Simulation summary

compound	space group	system	theory	remark	result
C12H23NO4	Cc	-	hybrid DFT (HSE06)	-	theoretical minimum direct band gap 6.73 eV; theoretical E_gap with SO coupling 6.72 eV
MgO7Se2	P-1	-	DFT (r2SCAN)	-	theoretical minimum direct band gap 3.96 eV
CaI6MnRb2	R-3	-	hybrid DFT (HSE06)	-	theoretical minimum direct band gap 4.21 eV; theoretical E_gap with SO coupling 4.01 eV
Tm2S3	Ia-3	on the r2SCAN structure	hybrid DFT (HSE06)	4f levels left out	theoretical minimum direct band gap 3.19 eV
AsGePt	P21/c	-	hybrid DFT (HSE06)	-	theoretical minimum direct band gap 0.53 eV; theoretical E_gap with SO coupling 0.21 eV; theoretical smallest same-k valence-to-conduction gap with SOC 0.54 eV
tetragonal KN3	-	-	DFT (PBEsol)	-	theoretical minimum direct band gap 4.18 eV
Ba4Br2NRh	P2/m	-	r2SCAN+rVV10	-	theoretical minimum direct band gap 1.12 eV
ordered RbBa0.5Ca0.5Cl3	P21/c	-	hybrid DFT (HSE06)	-	theoretical minimum direct band gap 6.80 eV; theoretical E_gap with SO coupling 6.77 eV
C16H12O5	P-1	-	hybrid DFT (HSE06)	-	theoretical minimum direct band gap 2.37 eV; theoretical E_gap with SO coupling 2.37 eV
AgCuS3Si	Cc	-	hybrid DFT (HSE06)	-	theoretical minimum direct band gap 2.29 eV; theoretical E_gap with SO coupling 2.28 eV; calculated density 4.18 g cm⁻³; decomposition energy ΔE_d (compound minus competing phases) 16 meV atom⁻¹
Al2O8SiZn3	C2/m	-	hybrid DFT (HSE06)	-	theoretical minimum direct band gap 4.69 eV
Na4PbO4	P-1	-	hybrid DFT (HSE06)	-	theoretical minimum direct band gap 2.82 eV; theoretical E_gap with SO coupling 2.82 eV
BeCsDySe3	P21/m	-	r2SCAN+rVV10	4f levels left out	theoretical minimum direct band gap 2.38 eV
Fe2O7P2	P-1	-	GW (G0W0 from r2SCAN)	-	theoretical minimum direct band gap 4.25 eV; theoretical E_gap with SO coupling 4.20 eV; quasiparticle renormalization factor Z at the VBM 0.69; QP renormalization factor Z_CBM 0.70
Cl4GdH2La	P-6m2	-	hybrid DFT (HSE06)	-	theoretical minimum direct band gap 5.32 eV
NaSr3UO6	R-3c	-	hybrid DFT (HSE06)	-	theoretical minimum direct band gap 4.05 eV